{"formula": "ZrSn2Se6", "sg": "P-31m, #162", "case": "2D sheet, 2-layer stack", "xc": "HSE06+D3", "energy of cleavage [J m-2]": 0.2}
{"formula": "Cu2TeBr6", "sg": "R-3, #148", "case": "2D sheet, 2-layer stack", "xc": "HSE06+D3", "energy of cleavage [J m-2]": 0.2}
{"formula": "Sc3CF3", "sg": "R-3, #148", "case": "2D sheet, 1L", "xc": "r2SCAN+D3(BJ)", "energy of cleavage [J m-2]": 0.5}
{"formula": "HfTi2VSe8", "sg": "P2/m", "case": "sheet, 2 layers", "xc": "r2SCAN+D3(BJ)", "energy of cleavage [J m-2]": 0.4}